Computed values

r2SCAN predicts that B6FeSc2 (space group Pbam, no. 55) has a mean interband ε2 from 800 to 2500 nm of 20.

r2SCAN predicts that ordered Hf0.5Zr1.5Ge (space group Fmm2, no. 42) has a mean interband ε2 from 800 to 2500 nm of 27.

r2SCAN gives AlAu4Cu (space group Cmmm, no. 65) a mean interband ε2 from 800 to 2500 nm of 27.

r2SCAN+rVV10 gives C2ISr2 (space group P-1, no. 2) a mean interband ε2 from 800 to 2500 nm of 5.5.

r2SCAN predicts that BCaCoN (space group P4/nmm, no. 129) has a mean interband ε2 from 800 to 2500 nm of 17.

r2SCAN+rVV10 predicts that La2RhS (space group Cmcm, no. 63) has a mean interband ε2 from 800 to 2500 nm of 26.

r2SCAN gives Hf2Ni4ScSi4 (space group Immm, no. 71) a mean interband ε2 from 800 to 2500 nm of 24.

r2SCAN gives AsN2Pa2 (space group P-3m1, no. 164) a mean interband ε2 from 800 to 2500 nm of 7.1.

r2SCAN gives Al4AuCa2Pt (space group Amm2, no. 38) a mean interband ε2 from 800 to 2500 nm of 27.

r2SCAN predicts that La2Rh3IrSn4 (space group P-4m2) has a mean interband ε2 from 800 to 2500 nm of 35.

r2SCAN predicts that CuHfSn2 (space group P4/nmm, no. 129) has a mean interband ε2 from 800 to 2500 nm of 29.

r2SCAN gives C2RuTa4 (space group Cmcm, no. 63) a mean interband ε2 from 800 to 2500 nm of 40.